DFT results

Q: What does r2SCAN meta-GGA give for LaTe2 [P21/c]?
A: The density is 6.69 g/cm3, the signed distance to the hull of all other phases (positive above) is -21 meV/atom, the energy of cohesion is 4.45 eV atom⁻¹ and the total density of states (TDOS) at EF is 0.05 per eV per atom.
Experimentally, LaTe2 (Fe2As structure, P4/nmm) has a density of 6.82 g/cm³.

Q: What does DFT (PBE) give for orthorhombic GdAlO₃?
A: The density is 7.24 g/cm3, the signed distance to the hull of all other phases (positive above) is 8 meV/atom and the energy of cohesion is 6.55 eV atom⁻¹.
When it is measured, the density is 7.44 g/cm³ (perovskite).

Task: estimate the r2SCAN meta-GGA result for MnCo₂B₃ [Cmcm, no. 63].
Answer: density 7.16 g/cm3, signed distance to the hull of all other phases (positive above) 57 meV/atom, energy of cohesion 5.50 eV atom⁻¹ and total density of states (TDOS) at EF 0.39 per eV per atom

Task: estimate the r2SCAN meta-GGA result for CsAu₂F₇ [C2/c, no. 15].
Answer: density 6.08 g/cm3, signed distance to the hull of all other phases (positive above) 43 meV/atom and energy of cohesion 2.97 eV atom⁻¹

Q: What does r2SCAN meta-GGA give for Cr₃BC [Cmcm, no. 63]?
A: The density is 6.38 g/cm3, the signed distance to the hull of all other phases (positive above) is 54 meV/atom, the energy of cohesion is 4.97 eV atom⁻¹ and the total density of states (TDOS) at EF is 0.50 per eV per atom.

Q: What does r²SCAN+rVV10 give for AgTcCl₆ [Pc, no. 7]?
A: The density is 3.63 g/cm3, the signed distance to the hull of all other phases (positive above) is -14 meV/atom and the energy of cohesion is 3.09 eV atom⁻¹.

Q: What does r2SCAN meta-GGA give for CsNa₂BN₂ [I4/mmm, no. 139]?
A: The density is 3.63 g/cm3 and the energy of cohesion is 3.74 eV atom⁻¹.

Q: What does r²SCAN+rVV10 give for Ba₃Ir₄Sb₄ [I-43m, no. 217]?
A: The density is 9.95 g/cm3, the signed distance to the hull of all other phases (positive above) is 183 meV/atom, the energy of cohesion is 4.94 eV atom⁻¹ and the total density of states (TDOS) at EF is 0.48 per eV per atom.

Task: estimate the r2SCAN meta-GGA result for LaW₃O₉ [P-3m1, no. 164].
Answer: density 7.97 g/cm3, signed distance to the hull of all other phases (positive above) 17 meV/atom, energy of cohesion 6.70 eV atom⁻¹ and total density of states (TDOS) at EF 0.21 per eV per atom

Q: What does r2SCAN meta-GGA give for Cr2Be3Si [P63/mmc]?
A: The density is 4.39 g/cm3, the signed distance to the hull of all other phases (positive above) is 69 meV/atom, the energy of cohesion is 4.04 eV atom⁻¹ and the total density of states (TDOS) at EF is 0.40 per eV per atom.

Q: What does r²SCAN+rVV10 give for DyB₃O₆ [R-3, no. 148]?
A: The density is 4.34 g/cm3 and the signed distance to the hull of all other phases (positive above) is 141 meV/atom.

Q: What does DFT (PBEsol) give for MoTaW₂ [P4mm, no. 99]?
A: The density is 16.73 g/cm3, the mean NN distance is 2.739 angstrom, the lattice constant a is 3.171 angstrom, the unit-cell parameter c is 6.364 angstrom and the ⟨d⟩ from the Mo site to its 14 NNs is 2.929 angstrom.

Task: estimate the r2SCAN meta-GGA result for Ce₃Ni₇Al₁₃Ge₆ [R3m, no. 160].
Answer: density 5.48 g/cm3, signed distance to the hull of all other phases (positive above) 44 meV/atom, energy of cohesion 4.53 eV atom⁻¹ and total density of states (TDOS) at EF 0.74 per eV per atom

Task: estimate the r²SCAN+rVV10 result for Cs2O [Pbcn].
Answer: density 5.12 g/cm3, signed distance to the hull of all other phases (positive above) 52 meV/atom and energy of cohesion 2.61 eV atom⁻¹
Experiment gives Cs2O (R-3m) a density of 4.65 g/cm³ and a cohesive energy of 179 kcal/mol (298 K).

Task: estimate the r2SCAN meta-GGA result for Ba2HgP2 [P4/mbm].
Answer: density 5.96 g/cm3, energy of cohesion 3.26 eV atom⁻¹ and total density of states (TDOS) at EF 0.404 per eV per atom

Task: estimate the rev-vdW-DF2 result for HgHCl [P4/nmm, no. 129].
Answer: density 5.48 g/cm3 and signed distance to the hull of all other phases (positive above) 130 meV/atom